Ti₂CPb (space group No. 12) / GGA-PBEsol / cell volume (Z = 2) 122.9 Å³
AgAl₂O₃Br (space group No. 8) / HSE / cell volume 214.9 Å³ / number of formula units Z 2
SrCaMg (space group No. 2) / GGA-PBEsol / cell volume 230.2 Å³ / number of atoms in the cell 6
TaNbN₂ (space group No. 187) / GGA-PBE / cell volume 42.89 Å³ / number of formula units Z 1
RbScSe₂ (space group No. 166) / GGA-PBEsol / cell volume (hexagonal axes) 318.4 Å³ / number of formula units Z 3
Li₃In₂ (space group No. 166) / PET-MAD-S 1.6 (machine-learned potential) / cell volume (hexagonal axes) 284.0 Å³ / number of atoms in the cell 15
Nb₂Rh₅Pt₅ (space group No. 12) / PET-MAD-S 1.6 (machine-learned potential) / cell volume 358.6 Å³ / number of atoms in the cell 24
DyAlCO (space group No. 186) / r2SCAN+rVV10 / cell volume 106.2 Å³ / number of atoms in the cell 8 / volume per atom 13.28 Å³
Sr₂ZrSnO₆ (space group No. 25) / rigid-ion Morse (force field) (remark: doubtful) / cell volume (Z = 1) 139.5 Å³
Rb₅MnGe₈ (space group No. 166) / GGA-PBE / cell volume (hexagonal axes, Z = 3) 1412 Å³
Cu₂ZnI₄ (space group No. 111) / MS-B86bl / cell volume (7 atoms) 224.2 Å³ / volume per atom 32.03 Å³
InGa₂Al₂PAs₄ (space group No. 8) / GGA-PBE / cell volume 482.2 Å³ / number of atoms in the cell 20
Rb₂NaTl₃Br₆ (space group No. 12) / r2SCAN+rVV10 / cell volume 851.3 Å³ / number of atoms in the cell 24
Ta₃Nb₂VN₆ (space group No. 143) / RPBE / cell volume 138.1 Å³ / number of formula units Z 1
BaCrO₃ (space group No. 194) / r2SCAN+U / cell volume (Z = 2) 137.1 Å³
YIrZn (space group No. 63) / GGA-PBEsol / cell volume 220.8 Å³ / number of formula units Z 4